| formula | symmetry | method | unit cell volume [Å³] | number of formula units Z | volume per atom [Å³] |
|---|---|---|---|---|---|
| Co2NiCu | Cm | EAM (force field) | 90.07 | 2 | 11.26 |